* Cs₂CdSe₃ (cesium cadmium selenide) (space group No. 9), start: HSE06: derived from G₀W₀@HSE06 E_g(G0W0) − E_g(HSE06) 0.99 eV